First-principles data

Pd4InGaAl4 (C2/m) by CHGNet 0.3.0 (machine-learned potential) (remark: doubtful: it relaxed to a cell whose proportions differ from the given one's by over 8%) → wavenumber of the lowest-lying optical phonon at the Brillouin zone centre (negative if imaginary) 34.29 cm⁻¹
antiperovskite Ca$_{3}$SnO, (111)-plane biaxial strain: +1.5%, cell clamped out of plane by rev-vdW-DF2 → wavenumber of the lowest-lying optical phonon at the Brillouin zone centre (negative if imaginary) 103.7 cm⁻¹
Y$_{2}$CuAl (P4/mmm) by PBEsol → wavenumber of the lowest-lying optical phonon at the Brillouin zone centre (negative if imaginary) 105.7 cm⁻¹
Ga2BAlN3As (Pm) by PBEsol → wavenumber of the lowest-lying optical phonon at the Brillouin zone centre (negative if imaginary) 110.6 cm⁻¹
BaGa2O4 (I41/a) by SevenNet-l3i5 (machine-learned potential) → wavenumber of the lowest-lying optical phonon at the Brillouin zone centre (negative if imaginary) -60.42 cm⁻¹
ReRhCoSi (F$\bar{4}$3m), constrained to the MnRhCoSi lattice by MACE-MPA-0 (machine-learned potential) → wavenumber of the lowest-lying optical phonon at the Brillouin zone centre (negative if imaginary) 57.79 cm⁻¹
CaLiZrIn (F$\bar{4}$3m) by HSE06 → wavenumber of the lowest-lying optical phonon at the Brillouin zone centre (negative if imaginary) 125.6 cm⁻¹
ScAlIn (F$\bar{4}$3m) by HSE06 → wavenumber of the lowest-lying optical phonon at the Brillouin zone centre (negative if imaginary) 168.1 cm⁻¹
LuVN$_{2}$ (P6$_{3}$/mmc), constrained to the LuNbN$_{2}$ lattice by r²SCAN → wavenumber of the lowest-lying optical phonon at the Brillouin zone centre (negative if imaginary) 63.15 cm⁻¹
TaMo$_{2}$AlB$_{8}$ (P6/mmm) by PBEsol → wavenumber of the lowest-lying optical phonon at the Brillouin zone centre (negative if imaginary) 95.38 cm⁻¹, basal-plane resistivity due to electron-phonon scattering at room temperature 22.56 micro-ohm cm, phonon resistivity ρ$_{ph}$ parallel to c at room temperature 56.56 micro-ohm cm, total EPC strength λ 0.650, mean free path of electrons at room temperature 4.453 nm
MgGaAl (Imma) by HSE06 → wavenumber of the lowest-lying optical phonon at the Brillouin zone centre (negative if imaginary) 59.21 cm⁻¹
In$_{3}$Al$_{2}$P$_{4}$As (R3m) by PBEsol → wavenumber of the lowest-lying optical phonon at the Brillouin zone centre (negative if imaginary) 40.81 cm⁻¹, κ$_{l}$,avg (300 K) 24.61 W/m-K, phonon thermal conductivity κ$_{ph}$ in the plane normal to c at room temperature 29.29 W/m-K, c-axis component of the lattice thermal conductivity tensor at room temperature 15.24 W/m-K, κ$_{l}$,avg (300 K, no isotope scattering) 24.67 W/m-K